Calculated properties

r²SCAN+rVV10 predicts that Cs<sub>2</sub>NaInBi<sub>2</sub> (space group Ibam, orthorhombic) has a m*<sub>DOS</sub> (electrons) of 0.12 m_0, an effective density of states in the conduction band at 300 K of 1e+18 per cm³, a splitting between the lowest and second-lowest conduction bands of 0.12 eV, an effective mass (holes) of 0.67 m_0, a hole DOS effective mass of 0.96 m_0 and a valence-band effective DOS at 300 K of 2.4e+19 per cm³.
r²SCAN+U gives Li<sub>2</sub>Cr(CO<sub>3</sub>)(PO<sub>4</sub>) (space group P2<sub>1</sub>, monoclinic) a m*<sub>DOS</sub> (electrons) of 15 m_0, an effective density of states in the conduction band at 300 K of 1.4e+21 per cm³, an energy distance to the next-lowest conduction band with the same spin orientation of 0.02 eV, an effective mass (holes) of 29 m_0, a hole DOS effective mass of 15 m_0 and a valence-band effective DOS at 300 K of 1.5e+21 per cm³.
r²SCAN+rVV10 gives C<sub>18</sub>H<sub>16</sub>Cl<sub>2</sub>N<sub>2</sub>O<sub>10</sub> (space group P-1, triclinic) a m*<sub>DOS</sub> (electrons) of 5.6 m_0, an effective density of states in the conduction band at 300 K of 3.4e+20 per cm³, a splitting between the lowest and second-lowest conduction bands of 0.22 eV, a hole DOS effective mass of 21 m_0, a valence-band effective DOS at 300 K of 2.4e+21 per cm³ and a splitting of the top two valence bands of 0.73 eV.
r2SCAN gives Sr7SiN6 (space group Pbcn) a m*<sub>DOS</sub> (electrons) of 0.37 m_0, an effective density of states in the conduction band at 300 K of 5.6e+18 per cm³, a splitting between the lowest and second-lowest conduction bands of 0.56 eV, an effective mass (holes) of 7.9 m_0, a hole DOS effective mass of 12 m_0 and a valence-band effective DOS at 300 K of 9.8e+20 per cm³.
r²SCAN+rVV10 gives PoBr (space group C2/m) a m*<sub>DOS</sub> (electrons) of 0.61 m_0, an effective density of states in the conduction band at 300 K of 1.2e+19 per cm³, a splitting between the lowest and second-lowest conduction bands of 0.51 eV, an effective mass (holes) of 1.1 m_0, a hole DOS effective mass of 1.8 m_0 and a valence-band effective DOS at 300 K of 5.8e+19 per cm³.
r²SCAN+rVV10 predicts that BaAg<sub>2</sub>Te<sub>2</sub>Se<sub>6</sub> (space group P-1, triclinic) has a m*<sub>DOS</sub> (electrons) of 0.95 m_0, an effective density of states in the conduction band at 300 K of 2.3e+19 per cm³, a splitting between the lowest and second-lowest conduction bands of 0.51 eV, an effective mass (holes) of 0.46 m_0, a hole DOS effective mass of 1.3 m_0 and a valence-band effective DOS at 300 K of 3.7e+19 per cm³.
r2SCAN gives trigonal KHgAlF₆ (space group P3̄1c, No. 163) a m*<sub>DOS</sub> (electrons) of 0.86 m_0, an effective density of states in the conduction band at 300 K of 2e+19 per cm³, a splitting between the lowest and second-lowest conduction bands of 0.32 eV, an effective mass (holes) of 14 m_0, a hole DOS effective mass of 21 m_0 and a valence-band effective DOS at 300 K of 2.4e+21 per cm³.
r²SCAN+rVV10 predicts that C<sub>8</sub>H<sub>10</sub>N<sub>4</sub>NiO<sub>6</sub>S<sub>2</sub> (space group P-1, triclinic) has a m*<sub>DOS</sub> (electrons) of 6.9 m_0, an effective density of states in the conduction band at 300 K of 4.6e+20 per cm³, an energy distance to the next-lowest conduction band with the same spin orientation of 0.42 eV, an exchange splitting between the conduction band minima of the two spin channels of 0.79 eV, an effective mass (holes) of 2.1 m_0 and a hole DOS effective mass of 1.7 m_0.